First-principles data

Crystal & Space group & Functional & Remark & Result \\
\hline
tetragonal intermetallic Sc$_{2}$OsPd & P4/mmm & PET-OMat-S (machine-learned potential) & - & conventional cell volume 69.73 Å³; number of atoms in the cell 4 \\
AgCoPd2As2 & P-4m2 & DFT-HSE06 & doubtful & conventional cell volume (Z = 1) 97.40 Å³; volume per atom 16.23 Å³ \\
MgZr3N & Pm-3m & SevenNet-0 (machine-learned potential) & - & conventional cell volume (5 atoms) 95.35 Å³ \\
rhombohedral In$_{4}$P$_{3}$Sb & R3m & GFN1-xTB (tight binding) & - & conventional cell volume (hexagonal axes) 677.7 Å³; number of formula units Z 3 \\
monoclinic In$_{4}$Te$_{2}$Se$_{3}$ & C2/m & r2SCAN+rVV10 & - & conventional cell volume (Z = 2) 485.8 Å³ \\
hexagonal intermetallic HfCoGa & P$\bar{6}$2m & DFT-r2SCAN & - & conventional cell volume (Z = 3) 135.7 Å³; volume per atom 15.08 Å³ \\
trigonal intermetallic Nb$_{4}$Ru$_{3}$Mo$_{2}$ & P$\bar{3}$m1 & DFT-PBEsol & - & conventional cell volume 140.7 Å³; number of atoms in the cell 9; volume per atom 15.63 Å³ \\
rhombohedral Sn$_{2}$HgZn$_{2}$Se$_{5}$ (tin mercury zinc selenide) & R3m & DFT-PBEsol & - & conventional cell volume (hexagonal axes) 840.5 Å³; number of formula units Z 3 \\
trigonal MoNb$_{4}$CN$_{4}$ & P3m1 & MACE-MPA-0 (machine-learned potential) & - & conventional cell volume (Z = 1) 108.9 Å³; volume per atom 10.89 Å³ \\
rhombohedral intermetallic IrCu$_{5}$ & R$\bar{3}$m & MACE-MPA-0 (machine-learned potential) & - & conventional cell volume (hexagonal axes, Z = 3) 244.4 Å³ \\
orthorhombic Si$_{2}$CSn & Fmm2 & DFT-PBEsol & - & conventional cell volume (Z = 4) 296.8 Å³ \\
tetragonal intermetallic Pd$_{3}$Au$_{4}$Sn & P4mm & DFT-r2SCAN & - & conventional cell volume (8 atoms) 135.0 Å³ \\
monoclinic ScTaO$_{4}$ (scandium tantalum oxide) & C2/m & DFT-r2SCAN & - & conventional cell volume (24 atoms) 327.8 Å³ \\
tetragonal intermetallic Ca$_{2}$InGa & P4/mmm & DFT-r2SCAN & - & conventional cell volume 105.6 Å³; number of formula units Z 1 \\
trigonal PtAs$_{2}$O$_{6}$ & P$\bar{3}$1m & WC & - & conventional cell volume 97.04 Å³; number of formula units Z 1 \\
IrRuCuAl & F-43m & DFT-PBEsol & - & conventional cell volume 207.1 Å³; number of formula units Z 4 \\
cubic NaCuZn$_{2}$H$_{6}$ (sodium copper zinc hydride) & Fm$\bar{3}$m & RPBE & - & conventional cell volume (40 atoms) 389.9 Å³; volume per atom 9.748 Å³ \\
SrPbTiSnO6 & I-4m2 & DFT-PBE & - & conventional cell volume (20 atoms) 263.3 Å³; volume per atom 13.16 Å³ \\
triclinic C$_{13}$H$_{16}$Br$_{2}$Zr & P$\bar{1}$ & r2SCAN+rVV10 & - & conventional cell volume 684.8 Å³; number of formula units Z 2 \\
NpHICl & R3m & r2SCAN+rVV10 & - & conventional cell volume (hexagonal axes, Z = 3) 295.7 Å³ \\
anti-NiAs-type RhB & - & MACE-MPA-0 (machine-learned potential) & - & conventional cell volume 40.99 Å³; number of formula units Z 2 \\
hexagonal intermetallic KHg$_{3}$ & P6$_{3}$/mmc & DFT-r2SCAN & - & conventional cell volume 239.5 Å³; number of atoms in the cell 8 \\
monoclinic PbSn$_{5}$Se$_{6}$ (lead tin selenide) & C2/m & MACE-MPA-0 (machine-learned potential) & - & conventional cell volume (Z = 2) 673.5 Å³ \\
trigonal LiI (lithium iodide) & P$\bar{3}$m1 & HSE06+D3 & - & conventional cell volume 130.1 Å³; number of atoms in the cell 4 \\
alpha-berlinite (AlPO$_{4}$) & - & DFT-PBE & - & conventional cell volume (Z = 3) 247.9 Å³; volume per atom 13.77 Å³ \\
tetragonal V$_{7}$Mn$_{5}$C$_{4}$ (vanadium manganese carbide) & P4/mmm & DFT-r2SCAN & - & conventional cell volume 179.2 Å³; number of atoms in the cell 16; volume per atom 11.20 Å³ \\
rhombohedral Ni$_{6}$Ta$_{2}$Mo$_{2}$O$_{17}$ (nickel tantalum molybdenum oxide) & R32 & r2SCAN+U+rVV10 & - & conventional cell volume (hexagonal axes) 946.1 Å³; number of atoms in the cell 81 \\
monoclinic SrAgCrSe$_{3}$ (strontium silver chromium selenide) & P2$_{1}$/m & DFT-r2SCAN & - & conventional cell volume 272.4 Å³; number of atoms in the cell 12; volume per atom 22.70 Å³ \\
cubic intermetallic AuIn$_{2}$ & Fm$\bar{3}$m & PBEsol+D3 & - & conventional cell volume (12 atoms) 270.6 Å³ \\
trigonal WTaNb$_{2}$C$_{2}$ (tungsten tantalum niobium carbide) & P3m1 & DFT-r2SCAN & - & conventional cell volume 81.51 Å³; number of formula units Z 1 \\
tetragonal HoIn$_{2}$O$_{4}$Cl & P4/mmm & DFT-PBEsol & - & conventional cell volume (Z = 1) 122.9 Å³ \\
trigonal InGa$_{3}$N$_{4}$ (indium gallium nitride) & P3m1 & GFN1-xTB (tight binding) & - & conventional cell volume 111.4 Å³; number of formula units Z 1; volume per atom 13.93 Å³ \\